Calculated properties

GaGeSbO6 [P42nm] was studied in HSE06, where its theoretical electronic band gap equals 3.26 eV. Within HSE06, Li$_2$Mg$_3$NpS$_6$ [C2/m, #12] is found to have a theoretical electronic band gap of 2.90 eV. Within HSE06, AsTe$_2$ [C2, #5] is found to have a theoretical electronic band gap of 0.53 eV. Within PBEsol, Cd2Hg3S2Te3 [Cm] is found to have a theoretical electronic band gap of 0.00 eV. Within r2SCAN, SnTe3 [P4/mmm] is found to have a theoretical electronic band gap of 0.00 eV. Within HSE06, CaCuTi(PO$_4$)$_3$ [R3c, #161] is found to have a theoretical electronic band gap of 2.21 eV. Within HSE06, YFe$_2$O$_4$ [P-1, #2] is found to have a theoretical electronic band gap of 1.85 eV. Zn₂BeHgS₂Se₂ [P2] was studied in GW (G₀W₀@HSE06), where its theoretical electronic band gap equals 2.44 eV. Hg$_4$PbSe$_4$Te [Imm2, #44] was studied in r2SCAN, where its theoretical electronic band gap equals 0.18 eV. MgTe$_2$ [Pbca, #61] was studied in HSE06, where its theoretical electronic band gap equals 1.63 eV. Within r2SCAN+rVV10, C$_9$H$_9$N$_3$O$_6$ [P-1, #2] is found to have a theoretical electronic band gap of 2.57 eV. Within HSE06, Cu$_3$CrSe$_4$ [I-42m, #121] is found to have a theoretical electronic band gap of 0.00 eV. Within rev-vdW-DF2, B$_{25}$C$_6$N$_{25}$ [Pm, #6] is found to have a theoretical electronic band gap of 2.63 eV. PbFCl-type EuBrF [P4/nmm, #129] was studied in HSE06, where its theoretical electronic band gap equals 3.28 eV. Within evGW0@r2SCAN, MgBeZn$_4$S$_6$ [Cm, #8] is found to have a theoretical electronic band gap of 4.45 eV. TiTa$_2$Ge$_2$ [P4/mbm, #127] was studied in r2SCAN, where its theoretical electronic band gap equals 0.00 eV.